First-principles data

PET-OMat-S (machine-learned potential) run on Sr3MgPtO6 (R-3c, rhombohedral) finished: unit cell volume (hexagonal axes, 66 atoms) = 920.6 Å³
rev-vdW-DF2 run on TiVGe (I4/mmm, tetragonal) finished: volume of the unit cell (12 atoms) = 181.6 Å³
PET-OMAD-S (machine-learned potential) run on NbV2Mo (P4/mmm, tetragonal) finished: volume of the unit cell = 58.49 Å³, number of atoms in the cell = 4
r2SCAN run on Nb5Al4 (P6_3/mcm, hexagonal) finished: unit-cell volume = 304.7 Å³, number of atoms in the cell = 18, volume per atom = 16.93 Å³
PET-OMat-S (machine-learned potential) run on SrCuTeO6 (P-31c, trigonal) finished: unit cell volume = 252.3 Å³, number of formula units Z = 2
PBE run on cubic AlP finished: unit cell volume (Z = 4) = 167.0 Å³, volume per atom = 20.87 Å³
LDA run on ScGaAlN3 (P3m1, trigonal) finished: unit cell volume (6 atoms) = 56.69 Å³
r2SCAN run on MgMo3O6 (Cm) finished: unit cell volume (20 atoms) = 229.8 Å³